CuC₂NH₂I [#2]
functional: BEEF-vdW
conventional cell volume (Z = 2): 235.5 Å³
volume per atom: 16.82 Å³

VRh₃ [#166]
functional: optPBE-vdW
conventional cell volume (hexagonal axes, Z = 3): 166.2 Å³